Calculations on orthorhombic Cl2I2LaO12Y3 [P21212, No. 18] (element: I) with a learned potential, harmonic, on a structure that the potential relaxed and DFT didn't yield a ratio of the lowest phonon gap's upper edge to its lower (1 if there is no gap) by a learned potential of 1.09, a zero-point energy by a learned potential of 66.7 meV per atom, a vibrational entropy at 298 K by a learned potential of 408 J/(mol K), a mean frequency of I's vibrations by a learned potential of 294 cm⁻¹ and a root-mean-square displacement of I along one axis at 298 K by a learned potential of 0.060 Å.
Calculations on Li6PbSi [P4/mmm] (element: Li) with PET-MAD, harmonic (on a structure that the potential relaxed and DFT didn't) yield a ratio of the lowest phonon gap's upper edge to its lower (1 if there is no gap) by a learned potential of 1, a zero-point energy by a learned potential of 46.9 meV per atom, a vibrational entropy at 298 K by a learned potential of 208.8 J/(mol K), a harmonic heat capacity at 298 K by a learned potential of 173.6 J/(mol K), a mean frequency of Li's vibrations by a learned potential of 298 cm⁻¹ and a root-mean-square displacement of Li along one axis at 298 K by a learned potential of 0.156 Å.
With a learned potential, harmonic, on a structure that the potential relaxed and DFT didn't, we obtain for orthorhombic CaCsInTe3 [Cmcm, No. 63] (element: Cs) a ratio of the lowest phonon gap's upper edge to its lower (1 if there is no gap) by a learned potential of 1.18, a zero-point energy by a learned potential of 18.8 meV per atom, a vibrational entropy at 298 K by a learned potential of 286.2 J/(mol K) and a mean frequency of Cs's vibrations by a learned potential of 50 cm⁻¹.
With PET-OMat, harmonic (on a structure that the potential relaxed and DFT didn't), we obtain for monoclinic NaNi3O6 [C2/m, No. 12] a ratio of the lowest phonon gap's upper edge to its lower (1 if there is no gap) by a learned potential of 1, a zero-point energy by a learned potential of 74.1 meV per atom, a vibrational entropy at 298 K by a learned potential of 167 J/(mol K) and a harmonic heat capacity at 298 K by a learned potential of 180 J/(mol K).
Calculations on MoGeSi [P4/nmm] (element: Ge) with a learned potential, harmonic, on a structure that the potential relaxed and DFT didn't yield a ratio of the lowest phonon gap's upper edge to its lower (1 if there is no gap) by a learned potential of 1, a zero-point energy by a learned potential of 48.5 meV per atom, a vibrational entropy at 298 K by a learned potential of 69.6 J/(mol K), a mean frequency of Ge's vibrations by a learned potential of 181 cm⁻¹ and a root-mean-square displacement of Ge along one axis at 298 K by a learned potential of 0.063 Å.
Calculations on orthorhombic Br2Cs3GeI3 [Amm2, No. 38] with a learned potential, harmonic, on a structure that the potential relaxed and DFT didn't yield a ratio of the lowest phonon gap's upper edge to its lower (1 if there is no gap) by a learned potential of 1, a zero-point energy by a learned potential of 12.5 meV per atom and a vibrational entropy at 298 K by a learned potential of 513.9 J/(mol K).
With PET-MAD, harmonic (on a structure that the potential relaxed and DFT didn't), we obtain for PtO [P42/mmc] a ratio of the lowest phonon gap's upper edge to its lower (1 if there is no gap) by a learned potential of 1.88, a zero-point energy by a learned potential of 68.9 meV per atom, a vibrational entropy at 298 K by a learned potential of 41.4 J/(mol K) and a harmonic heat capacity at 298 K by a learned potential of 37.0 J/(mol K).
With a learned potential, harmonic, on a structure that the potential relaxed and DFT didn't, we obtain for orthorhombic Ga4NiY [Cmcm, No. 63] (element: Ni) a ratio of the lowest phonon gap's upper edge to its lower (1 if there is no gap) by a learned potential of 1, a zero-point energy by a learned potential of 28.2 meV per atom, a vibrational entropy at 298 K by a learned potential of 213.0 J/(mol K), a mean frequency of Ni's vibrations by a learned potential of 196 cm⁻¹ and a root-mean-square displacement of Ni along one axis at 298 K by a learned potential of 0.079 Å.
With PET-MAD, harmonic, on a structure that the potential relaxed and DFT didn't, we obtain for TlAg5CdSe4 [Cm] (element: Tl) a ratio of the lowest phonon gap's upper edge to its lower (1 if there is no gap) by a learned potential of 1.12, a zero-point energy by a learned potential of 16.5 meV per atom, a vibrational entropy at 298 K by a learned potential of 563 J/(mol K), a mean frequency of Tl's vibrations by a learned potential of 32 cm⁻¹, a mean force constant of Tl by a learned potential of 14 N/m and a root-mean-square displacement of Tl along one axis at 0 K by a learned potential of 0.053 Å.
With PET-OMat, harmonic (on a structure that the potential relaxed and DFT didn't), we obtain for ThZrSn [I4/mmm] a ratio of the lowest phonon gap's upper edge to its lower (1 if there is no gap) by a learned potential of 1, a zero-point energy by a learned potential of 20.3 meV per atom, a vibrational entropy at 298 K by a learned potential of 129.6 J/(mol K) and a harmonic heat capacity at 298 K by a learned potential of 72.9 J/(mol K).
With PET-OMat, harmonic (on a structure that the potential relaxed and DFT didn't), we obtain for orthorhombic FePW [Pnma, No. 62] a ratio of the lowest phonon gap's upper edge to its lower (1 if there is no gap) by a learned potential of 1.1, a zero-point energy by a learned potential of 45.8 meV per atom, a vibrational entropy at 298 K by a learned potential of 76.8 J/(mol K) and a harmonic heat capacity at 298 K by a learned potential of 65.4 J/(mol K).
Calculations on thiogallate-type cadmium thioaluminate (CdAl2S4) with a learned potential, harmonic, on a structure that the potential relaxed and DFT didn't yield a ratio of the lowest phonon gap's upper edge to its lower (1 if there is no gap) by a learned potential of 1.03, a zero-point energy by a learned potential of 49.0 meV per atom and a vibrational entropy at 298 K by a learned potential of 183.4 J/(mol K).
With a learned potential, harmonic, on a structure that the potential relaxed and DFT didn't, we obtain for hexagonal BaPtSb [P63/mmc, No. 194] (element: Sb) a ratio of the lowest phonon gap's upper edge to its lower (1 if there is no gap) by a learned potential of 1.39, a zero-point energy by a learned potential of 17.9 meV per atom, a vibrational entropy at 298 K by a learned potential of 142.5 J/(mol K), a mean frequency of Sb's vibrations by a learned potential of 125 cm⁻¹ and a root-mean-square displacement of Sb along one axis at 298 K by a learned potential of 0.105 Å.
With PET-OMat, harmonic, on a structure that the potential relaxed and DFT didn't, we obtain for LiMgFeF6 [Cmmm] a ratio of the lowest phonon gap's upper edge to its lower (1 if there is no gap) by a learned potential of 1, a zero-point energy by a learned potential of 54.1 meV per atom and a vibrational entropy at 298 K by a learned potential of 196.2 J/(mol K).
With PET-MAD, harmonic (on a structure that the potential relaxed and DFT didn't), we obtain for Li4ZnAl [P3m1] a ratio of the lowest phonon gap's upper edge to its lower (1 if there is no gap) by a learned potential of 1, a zero-point energy by a learned potential of 46.0 meV per atom, a vibrational entropy at 298 K by a learned potential of 151.2 J/(mol K) and a harmonic heat capacity at 298 K by a learned potential of 130.8 J/(mol K).
Calculations on hexagonal PdScZn [P-62m, No. 189] with a learned potential, harmonic, on a structure that the potential relaxed and DFT didn't yield a ratio of the lowest phonon gap's upper edge to its lower (1 if there is no gap) by a learned potential of 1, a zero-point energy by a learned potential of 27.0 meV per atom and a vibrational entropy at 298 K by a learned potential of 110.4 J/(mol K).
Calculations on hexagonal Sb4Zr5 [P63/mcm, No. 193] with PET-MAD, harmonic (on a structure that the potential relaxed and DFT didn't) yield a ratio of the lowest phonon gap's upper edge to its lower (1 if there is no gap) by a learned potential of 1, a zero-point energy by a learned potential of 24.8 meV per atom, a vibrational entropy at 298 K by a learned potential of 343.8 J/(mol K) and a harmonic heat capacity at 298 K by a learned potential of 216.0 J/(mol K).
With a learned potential, harmonic, on a structure that the potential relaxed and DFT didn't, we obtain for ZnBeGe2N4 [Pc] (element: Ge) a ratio of the lowest phonon gap's upper edge to its lower (1 if there is no gap) by a learned potential of 1.35, a zero-point energy by a learned potential of 90.3 meV per atom, a vibrational entropy at 298 K by a learned potential of 105.6 J/(mol K), a mean frequency of Ge's vibrations by a learned potential of 293 cm⁻¹ and a root-mean-square displacement of Ge along one axis at 298 K by a learned potential of 0.051 Å.
With a learned potential, harmonic, on a structure that the potential relaxed and DFT didn't, we obtain for triclinic H3LiO5Se [P1, No. 1] a ratio of the lowest phonon gap's upper edge to its lower (1 if there is no gap) by a learned potential of 1.04, a zero-point energy by a learned potential of 149.4 meV per atom and a vibrational entropy at 298 K by a learned potential of 148 J/(mol K).
Calculations on trigonal RuSb2Ti [P-3m1, No. 164] (element: Sb) with a learned potential, harmonic, on a structure that the potential relaxed and DFT didn't yield a ratio of the lowest phonon gap's upper edge to its lower (1 if there is no gap) by a learned potential of 1, a zero-point energy by a learned potential of 31.4 meV per atom, a vibrational entropy at 298 K by a learned potential of 132.4 J/(mol K), a mean frequency of Sb's vibrations by a learned potential of 142 cm⁻¹ and a root-mean-square displacement of Sb along one axis at 298 K by a learned potential of 0.074 Å.
With PET-OMat, harmonic (on a structure that the potential relaxed and DFT didn't), we obtain for tetragonal CoGa2 [P4/mmm, No. 123] a ratio of the lowest phonon gap's upper edge to its lower (1 if there is no gap) by a learned potential of 1, a zero-point energy by a learned potential of 30.1 meV per atom, a vibrational entropy at 298 K by a learned potential of 99.9 J/(mol K) and a harmonic heat capacity at 298 K by a learned potential of 70.8 J/(mol K).
With PET-OMAD, harmonic (on a structure that the potential relaxed and DFT didn't), we obtain for orthorhombic BGeTa [Cmcm, No. 63] (element: Ge) a ratio of the lowest phonon gap's upper edge to its lower (1 if there is no gap) by a learned potential of 1.51, a zero-point energy by a learned potential of 53.1 meV per atom, a vibrational entropy at 298 K by a learned potential of 75.3 J/(mol K), a harmonic heat capacity at 298 K by a learned potential of 62.1 J/(mol K), a mean frequency of Ge's vibrations by a learned potential of 173 cm⁻¹ and a root-mean-square displacement of Ge along one axis at 298 K by a learned potential of 0.068 Å.
Calculations on monoclinic B3Ca4NaO9 [C2, No. 5] with a learned potential, harmonic, on a structure that the potential relaxed and DFT didn't yield a ratio of the lowest phonon gap's upper edge to its lower (1 if there is no gap) by a learned potential of 1.3, a zero-point energy by a learned potential of 88.6 meV per atom and a vibrational entropy at 298 K by a learned potential of 284 J/(mol K).
Experiment gives BaO (Fm-3m) a standard entropy of 70.42 J/(mol K) (298 K). Calculations on B8 barium oxide (BaO) with a learned potential, harmonic, on a structure that the potential relaxed and DFT didn't yield a ratio of the lowest phonon gap's upper edge to its lower (1 if there is no gap) by a learned potential of 1, a zero-point energy by a learned potential of 34.2 meV per atom and a vibrational entropy at 298 K by a learned potential of 65.4 J/(mol K).
With a learned potential, harmonic, on a structure that the potential relaxed and DFT didn't, we obtain for tetragonal Al2BaPt2 [I4/mmm, No. 139] a ratio of the lowest phonon gap's upper edge to its lower (1 if there is no gap) by a learned potential of 1.89, a zero-point energy by a learned potential of 29.9 meV per atom and a vibrational entropy at 298 K by a learned potential of 185.5 J/(mol K).
Calculations on orthorhombic potassium peroxide (K2O2) [Immm, No. 71] with a learned potential, harmonic, on a structure that the potential relaxed and DFT didn't yield a ratio of the lowest phonon gap's upper edge to its lower (1 if there is no gap) by a learned potential of 2.39, a zero-point energy by a learned potential of 43.8 meV per atom and a vibrational entropy at 298 K by a learned potential of 113.6 J/(mol K).
With PET-MAD, harmonic, on a structure that the potential relaxed and DFT didn't, we obtain for CsCd4As3 [P4/mmm] (element: Cs) a ratio of the lowest phonon gap's upper edge to its lower (1 if there is no gap) by a learned potential of 1, a zero-point energy by a learned potential of 18.4 meV per atom, a vibrational entropy at 298 K by a learned potential of 379.2 J/(mol K), a mean frequency of Cs's vibrations by a learned potential of 51 cm⁻¹, a mean force constant of Cs by a learned potential of 22 N/m and a root-mean-square displacement of Cs along one axis at 0 K by a learned potential of 0.0513 Å.
With a learned potential, harmonic, on a structure that the potential relaxed and DFT didn't, we obtain for hexagonal OTi3 [P6322, No. 182] a ratio of the lowest phonon gap's upper edge to its lower (1 if there is no gap) by a learned potential of 1.26, a zero-point energy by a learned potential of 56.5 meV per atom and a vibrational entropy at 298 K by a learned potential of 82.0 J/(mol K).
With a learned potential, harmonic, on a structure that the potential relaxed and DFT didn't, we obtain for LuBeF5 [Pnma] a ratio of the lowest phonon gap's upper edge to its lower (1 if there is no gap) by a learned potential of 1.09, a zero-point energy by a learned potential of 65.1 meV per atom and a vibrational entropy at 298 K by a learned potential of 156.1 J/(mol K).
With PET-MAD, harmonic (on a structure that the potential relaxed and DFT didn't), we obtain for β-platinum dioxide (PtO2) a ratio of the lowest phonon gap's upper edge to its lower (1 if there is no gap) by a learned potential of 1.48, a zero-point energy by a learned potential of 77.5 meV per atom, a vibrational entropy at 298 K by a learned potential of 50.1 J/(mol K) and a harmonic heat capacity at 298 K by a learned potential of 52.8 J/(mol K).
Calculations on cubic BrCs4N9 [Im-3, No. 204] with a learned potential, harmonic, on a structure that the potential relaxed and DFT didn't yield a ratio of the lowest phonon gap's upper edge to its lower (1 if there is no gap) by a learned potential of 1.06, a zero-point energy by a learned potential of 75.7 meV per atom and a vibrational entropy at 298 K by a learned potential of 484 J/(mol K).
With PET-OMat, harmonic (on a structure that the potential relaxed and DFT didn't), we obtain for tetragonal Ba2Br2Cu4O5 [I4/m, No. 87] a ratio of the lowest phonon gap's upper edge to its lower (1 if there is no gap) by a learned potential of 1.21, a zero-point energy by a learned potential of 40.0 meV per atom, a vibrational entropy at 298 K by a learned potential of 434 J/(mol K) and a harmonic heat capacity at 298 K by a learned potential of 287 J/(mol K).